3C-carborundum, silicon-vacancy-assisted migration of silicon-site antimony, charge state +1, unpaired electrons: 2 / r2SCAN (remark: this method missed its lab check) / three-dimensional diffusion barrier 5.91 eV
C, Au migration by the interstitial mechanism, diamond-cubic, charge -1 / RPA+ on HSE06's orbitals / three-dimensional diffusion barrier 7.64 eV
zinc-blende ZnSe, Mg_i diffusion, charge state +2 / RPA+ on r2SCAN's orbitals (remark: this method missed its lab check) / three-dimensional diffusion barrier 0.83 eV
TiO2, O migration by the vacancy mechanism, anatase, charge +2 / RPA+ on r2SCAN's orbitals (remark: not checked against measurements) / activation energy for one nearest-neighbor hop (2.46 Å) 0.07 eV
1T-vanadium(IV) selenide, selenium vacancy diffusion, path: the easiest / r2SCAN+rVV10 on a learned potential's paths / activation energy for migration 1.28 eV
zinc-blende indium monophosphide (F-43m, #216), Ge_i diffusion, charge state +2 / HSE06 / three-dimensional migration energy 1.37 eV
bulk 2H-moly disulfide (P63/mmc, #194), H_i diffusion, charge state +1 / HSE06 / 2D migration barrier in the (0 0 1) plane 0.28 eV
CsCl-type caesium chloride, chlorine vacancy diffusion, charge state +1 / HSE06 (remark: not checked against measurements) / activation energy for one nearest-neighbor hop (4.14 Å) 0.29 eV
AlN (P63mc), Ga migration by the interstitial mechanism, wurtzite, charge +1 / HSE06 / 2D migration barrier in the (0 0 1) plane 0.33 eV
BGa7N8 (Cm, #8), gallium vacancy diffusion, ion charge: 3, path: the easiest / HSE06 on a learned potential's paths / activation energy for migration 1.80 eV
zircon-type ZrSiO4, oxygen-vacancy-assisted migration of oxygen-site nitrogen, charge state +1 / HSE06 (remark: In r2SCAN a form with the empty site further from the guest, or the host further rearranged, lies up to 0.5 eV below the lowest compact form; The r2SCAN search in 96 sites also met a path whose top is at only about 1.8 eV; this method missed its lab check) / diffusion barrier along [1 0 0] 2.08 eV
HfO2 (P21/c), Ti migration by the interstitial mechanism, monoclinic, charge +2 / r2SCAN (remark: If the spin changes on the way, to 2 unpaired electrons, the barrier in r2SCAN could be as low as 2.66 eV; If the spin changes on the way, to 2 unpaired electrons, the barrier in HSE06 could be as low as 2.61 eV) / migration energy barrier along the [1 0 1] direction 2.81 eV / upper bound to the energy barrier for migration in three dimensions 3.05 eV
rock-salt magnesium monoxide, oxygen-vacancy-assisted migration of oxygen-site chlorine, charge state +1 / r2SCAN (remark: At the highest saddle the closed shell isn't the lowest electronic state; this method missed its lab check) / three-dimensional diffusion barrier 4.80 eV
GeO2, O migration by the vacancy mechanism, rutile, charge +2 / RPA+ on r2SCAN's orbitals (remark: not checked against measurements) / migration barrier for the third-shortest hop (2.87 Å) 2.89 eV
zinc-blende aluminium arsenide (F-43m, #216), N_i diffusion, charge state 0, unpaired electrons: 1 / r2SCAN / three-dimensional migration energy 1.71 eV
zinc-blende cadmium(II) telluride, Mo_i diffusion, charge state +1, unpaired electrons: 5 / RPA+ on HSE06's orbitals (remark: this method missed its lab check) / three-dimensional diffusion barrier 0.25 eV
zinc-blende boron monoarsenide, H_i diffusion, charge state +1 / RPA+ on HSE06's orbitals (remark: this method missed its lab check) / three-dimensional diffusion barrier 0.73 eV
Cd4TeSe3 (P-43m), Cd migration by the vacancy mechanism, charge: 2, path: the easiest / r2SCAN+rVV10 on a learned potential's paths / activation energy for migration 0.78 eV
zinc-blende ZnS, sulfur-vacancy-assisted migration of sulfur-site chlorine, charge state +1 / RPA+ on HSE06's orbitals (remark: this method missed its lab check) / three-dimensional diffusion barrier 3.04 eV
zinc-blende boron nitride, Zn_i diffusion, charge state +2 / CCSD(T) embedded in RPA+ (remark: this method missed its lab check) / three-dimensional diffusion barrier 1.58 eV
GaN, Mg migration by the vacancy mechanism, wurtzite, on Ga's site, paired with a vacancy of Ga, charge -4 / HSE06 (remark: The guest and the vacancy have formal charges of one sign, so they may repel, and be kept together only by the definition; this method missed its lab check) / migration energy barrier E_m within the (0 0 1) plane 2.29 eV
BeS4Zn3 (I-42m, #121), Zn_i diffusion, ion charge: 2, path: the easiest / HSE06 on a learned potential's paths / activation energy for migration 0.67 eV
cuprite red copper oxide (Pn-3m, #224), H_i diffusion, charge state +1 / HSE06 / three-dimensional migration energy 0.17 eV